First-principles data

r²SCAN with HSE06's shift gives amorphous germanium-arsenic-tellurium (30 at.% Ge, 33 at.% As and 37 at.% Te) (remark: a learned potential made the glass) a refractive index at 1550 nm of 4.483.
r²SCAN with HSE06's shift predicts that amorphous Ge48Se39Te13 (remark: a learned potential made the glass) has a refractive index at 1550 nm of 3.867.
r²SCAN with HSE06's shift gives amorphous germanium-silicon-selenium (23 at.% Ge, 38 at.% Si and 39 at.% Se) (remark: a learned potential made the glass) a refractive index at 1550 nm of 3.055.
r²SCAN with HSE06's shift gives amorphous SnTe₉ (remark: a learned potential made the glass) a refractive index at 1550 nm of 5.271.
r²SCAN with HSE06's shift predicts that amorphous arsenic-tellurium-selenium (39 at.% As, 33 at.% Te and 28 at.% Se) (remark: a learned potential made the glass) has a refractive index at 1550 nm of 3.673.
r²SCAN with HSE06's shift predicts that amorphous Sb14Ge13Te73 (remark: a learned potential made the glass) has a refractive index at 1550 nm of 4.876.
r²SCAN with HSE06's shift predicts that amorphous Ge40Si12Te28Se20 (remark: a learned potential made the glass) has a refractive index at 1550 nm of 3.925.
r²SCAN with HSE06's shift gives amorphous germanium-antimony-tellurium-selenium (35 at.% Ge, 14 at.% Sb, 22 at.% Te and 29 at.% Se) (remark: a learned potential made the glass) a refractive index at 1550 nm of 4.291.
r²SCAN with HSE06's shift gives amorphous As8Te84Se8 a refractive index at 1550 nm of 4.889.
r²SCAN with HSE06's shift gives amorphous germanium-antimony-tellurium (47 at.% Ge, 21 at.% Sb and 32 at.% Te) (remark: a learned potential made the glass) a refractive index at 1550 nm of 5.077.
r²SCAN with HSE06's shift gives amorphous germanium-arsenic-selenium (14 at.% Ge, 16 at.% As and 70 at.% Se) (remark: a learned potential made the glass) a refractive index at 1550 nm of 2.612.
r²SCAN with HSE06's shift gives amorphous germanium-arsenic-selenium (35 at.% Ge, 28 at.% As and 37 at.% Se) (remark: a learned potential made the glass) a refractive index at 1550 nm of 3.535.
r²SCAN with HSE06's shift gives amorphous germanium-arsenic-tellurium-sulfur (15 at.% Ge, 29 at.% As, 10 at.% Te and 46 at.% S) (remark: a learned potential made the glass) a refractive index at 1550 nm of 2.638.
r²SCAN with HSE06's shift gives amorphous Ga29Ge12Te59 (remark: a learned potential made the glass) a refractive index at 1550 nm of 3.500.
r²SCAN with HSE06's shift gives amorphous Ge43Te57 (remark: a learned potential made the glass) a refractive index at 1550 nm of 4.633.
r²SCAN with HSE06's shift gives amorphous germanium-arsenic-selenium (26 at.% Ge, 18 at.% As and 56 at.% Se) (remark: a learned potential made the glass) a refractive index at 1550 nm of 2.703.